Simulation summary

compound  space group  theory  volume of the conventional unit cell [Å³]  number of atoms in the cell
NiAl4  P3121  r²SCAN  233.7  15